* YFeC2 (Cc): DFT (r2SCAN) second-order elastic constant C$_{44}$ 88.4 GPa, second-order elastic constant C$_{55}$ 82.5 GPa, second-order elastic constant C$_{66}$ 106 GPa, second-order elastic constant C$_{15}$ 11.8 GPa, second-order elastic constant C$_{25}$ 1.2 GPa, second-order elastic constant C$_{35}$ 2.1 GPa